Calculated properties

Crystal, Space group, Functional, Result
2H-stannic sulfide, P-3m1, DFT (LDA), cell volume 64.81 Å³; number of atoms in the cell 3
strontium diiodide, Fm-3m, DFT-r2SCAN, unit cell volume 520.4 Å³; number of atoms in the cell 12; volume per atom 43.37 Å³
W2STe3, Cm, optB88-vdW, volume of the conventional unit cell 296.7 Å³; number of formula units Z 2
Ag2Te, I4132, DFT-PBE, unit cell volume (Z = 12) 4949 Å³
MnNbP, Pnma, DFT-PBE, unit cell volume (12 atoms) 157.7 Å³
Mn2BaSb2, I4/mmm, DFT-HSE06, volume of the conventional unit cell 288.9 Å³; number of formula units Z 2
Mn2La9I8, P-3m1, DFT-r2SCAN, unit-cell volume 621.5 Å³; number of atoms in the cell 19
K3SbNb2O9, P4/mmm, SevenNet-0 (machine-learned potential), conventional cell volume (15 atoms) 199.5 Å³; volume per atom 13.30 Å³
InGa3Al2Sb6, Pmm2, DFT-PBEsol, unit-cell volume 357.4 Å³; number of formula units Z 1; volume per atom 29.78 Å³
Ni7PdPtMn3, Pmmm, DFT-PBEsol, unit cell volume 140.0 Å³; number of atoms in the cell 12
SnCuAg2, Pm, PET-MAD-S 1.6 (machine-learned potential), unit cell volume (Z = 2) 138.4 Å³
TaMoSe2S2, P-6m2, optB86b-vdW, volume of the conventional unit cell (6 atoms) 119.5 Å³; volume per atom 19.91 Å³
silver diphosphide, P21/c, PET-MAD-S 1.6 (machine-learned potential), volume of the conventional unit cell (Z = 4) 227.8 Å³; volume per atom 18.98 Å³
zinc-blende ScN, F-43m, DFT-r2SCAN, unit-cell volume 115.6 Å³; number of atoms in the cell 8; volume per atom 14.45 Å³
W3V5, Cmmm, DFT-r2SCAN, unit cell volume (16 atoms) 228.0 Å³
C8H6ClN, P-1, HSE06+D3, unit cell volume (Z = 2) 370.0 Å³; volume per atom 11.56 Å³
AlAu2In, P4/mmm, r²SCAN+SOC, volume of the conventional unit cell 72.63 Å³; number of formula units Z 1
PdAgCsCl6, F-43m, DFT-HSE06, volume of the conventional unit cell 1030 Å³; number of atoms in the cell 36; volume per atom 28.62 Å³
zirconium(IV) fluoride, P21/c, MACE-MPA-0 (machine-learned potential), unit cell volume (20 atoms) 254.9 Å³
AlTiNi2, Fm-3m, DFT-r2SCAN, cell volume 199.8 Å³; number of formula units Z 4
Rh3Nb2Mg, P4/mmm, r²SCAN+rVV10, unit cell volume 91.60 Å³; number of formula units Z 1; volume per atom 15.27 Å³
GaGeSiAs, R3m, DFT-r2SCAN, cell volume (hexagonal axes) 264.0 Å³; number of formula units Z 3
TaCo2Al, P4/mmm, SevenNet-0 (machine-learned potential), unit cell volume (Z = 1) 52.05 Å³; volume per atom 13.01 Å³
NbTiGe4, F222, DFT-r2SCAN, volume of the unit cell 383.8 Å³; number of atoms in the cell 24